With AM05, we obtain for tetragonal Au$_2$InBS$_4$ (space group I-4, #82) (remark: doubtful: it includes the strain energy of another functional's geometry) a formation energy of -0.2 eV per atom.